Within r2SCAN+rVV10, Ce1 Cl8 K1 Rb2 in P1̄ is found to have a unit cell volume of 366.5 Å³ and a number of atoms in the cell of 12.
Ag1 Dy1 Mg1 in P6̄2m was studied in DFT-r2SCAN, where its conventional cell volume equals 208.8 Å³, its number of atoms in the cell equals 9 and its volume per atom equals 23.20 Å³.
Within mBEEF, Ba1 K1 P1 in F4̄3m is found to have a conventional cell volume of 447.0 Å³ and a number of formula units Z of 4.
silver disilicate (Ag₆Si₂O₇) in P2/c was studied in SevenNet-0 (machine-learned potential), where its volume of the unit cell (30 atoms) equals 423.9 Å³ and its volume per atom equals 14.13 Å³.
Within DFT-HSE06, β-Sn in I41/amd is found to have a cell volume of 109.4 Å³ and a number of atoms in the cell of 4.
Within DFT-PBEsol, rock-salt barium monotelluride in Fm3̄m is found to have a unit cell volume of 338.5 Å³, a number of atoms in the cell of 8 and a volume per atom of 42.31 Å³.
Al4 Mo6 Nb5 Ta1 in C2 was studied in SevenNet-l3i5 (machine-learned potential), where its volume of the conventional unit cell equals 528.1 Å³ and its number of formula units Z equals 2.
silver indium diselenide (AgInSe₂) in P1 was studied in DFT-PBEsol, where its unit cell volume equals 438.4 Å³ and its number of atoms in the cell equals 16.
Within r2SCAN+rVV10, Ir2 O7 Ru1 in C222₁ is found to have a volume of the conventional unit cell of 418.0 Å³, a number of formula units Z of 4 and a volume per atom of 10.45 Å³.
Within DFT-r2SCAN, P3 Pu1 Th2 in Immm is found to have a unit-cell volume of 298.2 Å³ and a number of atoms in the cell of 12.
Ag2 Ge1 Hg1 Se2 Te2 in Fmm2 was studied in PET-OMAD-S (machine-learned potential), where its unit cell volume equals 913.8 Å³ and its number of atoms in the cell equals 32.
Mn1 O3 Zr1 in R3c was studied in DFT-PBE, where its conventional cell volume (hexagonal axes) equals 369.3 Å³, its number of atoms in the cell equals 30 and its volume per atom equals 12.31 Å³.
Within DFT-PBE, lutetium orthoniobate (LuNbO₄) in P4̄m2 is found to have a unit cell volume of 68.87 Å³, a number of atoms in the cell of 6 and a volume per atom of 11.48 Å³.
Within DFT-r2SCAN, Ca2 Mg1 N1 in R3̄m is found to have a conventional cell volume (hexagonal axes) of 287.6 Å³, a number of atoms in the cell of 12 and a volume per atom of 23.97 Å³.
Within MACE-MPA-0 (machine-learned potential), Sc2AsTe in R-3m is found to have a unit-cell volume (hexagonal axes) of 276.6 Å³, a number of atoms in the cell of 12 and a volume per atom of 23.05 Å³.
Cu1 O2 Ti4 in Cmcm was studied in DFT-r2SCAN, where its unit cell volume equals 335.2 Å³ and its number of atoms in the cell equals 28.